First-principles data

formula; space group; lab value; functional; result
Mg3Ti2VN6; P-1; -; r2SCAN shifted to the HSE06 gap; "refractive index at 25° from [001] at a wavelength of 589 nm 2.52; n(589 nm) at 43° from the a axis 3.21; n(589 nm) at 48° from the a axis 3.46"
CaYCuTeSe2; Cmcm, no. 63; -; r2SCAN+rVV10 shifted to the HSE06 gap; "na(589 nm) 2.95; refractive index n along [010] at λ = 589 nm 2.94; refractive index at 589 nm for light polarized along c 3.03"
Y3GaSe6; Cmc21, no. 36; -; r2SCAN+rVV10 shifted to the HSE06 gap; "na(589 nm) 2.85; refractive index n along [010] at λ = 589 nm 2.78; refractive index at 589 nm for light polarized along c 2.85"
ordered CsLiTe0.5Se0.5; P4mm, no. 99; -; r2SCAN+rVV10 shifted to the HSE06 gap; "RI at 589 nm (polarization ⊥ c) 2.20; refractive index at 589 nm for light polarized along c 2.18"
LSO; P21/c, no. 14; Lu2SiO5 (C2/c): refractive index 1.82 (mean index); r2SCAN shifted to the HSE06 gap; "n(589 nm) at 36° from the a axis 1.85; refractive index n along [010] at λ = 589 nm 1.87; refractive index at 47° from [001] at a wavelength of 589 nm 1.87"
BaBiBSe4; P21/m, no. 11; -; r2SCAN shifted to the HSE06 gap+SOC; "refractive index n along [010] at λ = 589 nm 3.93; RI (λ = 589 nm, ⊥ ab plane) 3.85; na(589 nm) 4.23"
C16H9NO2S; P-1, no. 2; -; r2SCAN+rVV10 shifted to the HSE06 gap; "n(589 nm) at 40° from the a axis 1.54; refractive index at 54° from [001] at a wavelength of 589 nm 2.15; refractive index at 37° from [001] at a wavelength of 589 nm 2.49"
C9H11Cl3N2O3; P-1; -; r2SCAN+rVV10 shifted to the HSE06 gap; "RI at 589 nm (vibration direction 55° from b) 1.58; RI at 589 nm (vibration direction 36° from b) 1.73; refractive index at 38° from [001] at a wavelength of 589 nm 1.80"